| Crystal | Space group | Functional | Volume [Å³/atom] |
|---|---|---|---|
| monoclinic BaNd2Ir2H12Te | No. 11 | r²SCAN | 12.7 |